{"compound": "monoclinic Ru4K3P5", "space_group": "P2_1/m, monoclinic", "method": "r²SCAN+rVV10", "volume of the conventional unit cell [Å³]": 531.6, "number of atoms in the cell": 24, "volume per atom [Å³]": 22.15}